Simulation summary

- Fm-3m Na2Te(111) covered by P6_3/mmc Zn(0001): r²SCAN+rVV10 shortest distance across 3.01 Å, interface dipole 1.63 eV
- P4_12_12 SiO2(101) covered by I4/mmm TiAl3(112): r²SCAN+rVV10 shortest distance across 1.94 Å
- F-43m BeTe(110) covered by Pm-3m TaIr3(110): r²SCAN+rVV10 shortest distance across 2.16 Å, interface dipole 0.693 eV
- F-43m GaAs(110) covered by C2/m Pt3Si(10-1): r²SCAN+rVV10 shortest distance across 2.32 Å, interface dipole 0.79 eV
- I4/mcm Ba3SiO5(112) covered by Fm-3m Al(111): r²SCAN+rVV10 shortest distance across 1.77 Å, interface dipole 2.17 eV
- I-42m Cu2CdGeSe4(103) covered by C2/m NbAs2(10-1): r²SCAN+rVV10 shortest distance across 2.38 Å, interface dipole -0.107 eV
- P-3m1 SrMg2Bi2(0001) covered by P2_1/c MoO2(010): r²SCAN+rVV10 shortest distance across 1.97 Å
- F-43m YNiSb(110) covered by C2/m CuAl(11-2): r²SCAN+rVV10 shortest distance across 2.39 Å, interface dipole 0.89 eV
- P63/mmc Ta2AlC(0001) on R-3m Sr3V2O8(0001): r²SCAN+rVV10 shortest distance across 2.05 Å, interface dipole 4.41 eV
- P63/mmc Re(10-11) on P2/c YTaO4(001): r²SCAN+rVV10 shortest distance across 1.99 Å, interface dipole 0.794 eV
- P4_2/m La2Pd2O5(110) covered by P6_3/mmc Mg(0001): r²SCAN+rVV10 shortest distance across 1.90 Å, interface dipole 0.929 eV
- P-4m2 InGaP2(100) [zincblende (110)] covered by Cmcm ScGe2(010): r²SCAN+rVV10 shortest distance across 2.52 Å
- Cmc2_1 Si2N2O(110) covered by Im-3m Cr(110): r²SCAN+rVV10 shortest distance across 1.98 Å, interface dipole -0.29 eV
- P63/mmc Cr2AlC(0001) on F-43m NdPdBi(110): r²SCAN+rVV10 shortest distance across 2.62 Å, interface dipole 1.24 eV
- P3_121 GeO2(10-11) covered by P2_13 RuSi(100): r²SCAN+rVV10 shortest distance across 1.71 Å
- I4_1/amd Mo2N(101) covered by P4_2/mnm TaO2(100): r²SCAN+rVV10 shortest distance across 2.02 Å, contact potential 0.604 eV
- R-3 In6WO12(11-20) covered by Fm-3m NdSb(100): r²SCAN+rVV10 shortest distance across 2.22 Å, interface dipole 0.567 eV
- R-3c LaAlO3(0001) covered by Pmmn Cu3Ge(100): r²SCAN+rVV10 shortest distance across 1.99 Å, interface dipole 1.46 eV
- P-3m1 Sb2Te(0001) on Pmna PdP2O6(210): r²SCAN+rVV10 shortest distance across 2.63 Å, interface dipole -3.04 eV
- Immm Nb3B4(001) on R-3m Bi2Te3(0001): r²SCAN+rVV10 shortest distance across 2.76 Å, interface dipole -0.346 eV
- I4/mcm AgAuF4(112) covered by Cmcm ZrSi(001): r²SCAN+rVV10 shortest distance across 1.70 Å, interface dipole -2.79 eV
- Pm-3m VIr3(100) on I4/mmm CaO2(001): r²SCAN+rVV10 shortest distance across 1.71 Å, interface dipole 0.13 eV
- Fd-3m ZnAl2O4(100) covered by P6_3/mmc Er(10-10): r²SCAN+rVV10 shortest distance across 2.12 Å, interface dipole -0.948 eV
- Fm-3m Mg2Si(111) covered by P4mm BaTiO3(210): r²SCAN+rVV10 shortest distance across 1.89 Å